First-principles data

Within DFT-PBEsol, ScIr2NiB in P4/mmm, No. 123 is found to have a cell volume V (Z = 1) of 65.24 Å³ and a volume per atom of 13.05 Å³. BaRh2Sn in P63/mmc, No. 194 was studied in DFT (r2SCAN), where its unit cell volume (Z = 2) equals 202.4 Å³.